DFT (r2SCAN) gives Mg2Au3 [I4/mmm] a ρ × λ (worst axis) of 13.7 ×10⁻¹⁶ Ω m².
r2SCAN+rVV10 gives SrCaBi [P4/nmm] a ρ × λ (worst axis) of 156 ×10⁻¹⁶ Ω m² and a spin polarization of the current of 70 %.
DFT (r2SCAN) gives Hf5FeZn4 [P4/mmm] a ρ × λ (worst axis) of 53.8 ×10⁻¹⁶ Ω m² and a spin polarization of the current of 16 %.
DFT (r2SCAN) predicts that ScCoSn [Cmcm] has a ρ × λ (worst axis) of 50.6 ×10⁻¹⁶ Ω m².
DFT (r2SCAN) predicts that La4IrSi3 [Pmm2] has a ρ × λ (worst axis) of 89.4 ×10⁻¹⁶ Ω m² and a spin polarization of the current of 13 %.
DFT (r2SCAN) predicts that Ca3In3Ga [C2/m] has a ρ × λ (worst axis) of 74.4 ×10⁻¹⁶ Ω m².
DFT (r2SCAN) gives Sr3Mg2Al4 [C2/m] a ρ × λ (worst axis) of 46.5 ×10⁻¹⁶ Ω m².
DFT (r2SCAN) predicts that Hf4MoGe3 [I4/mcm] has a ρ × λ (worst axis) of 33.4 ×10⁻¹⁶ Ω m².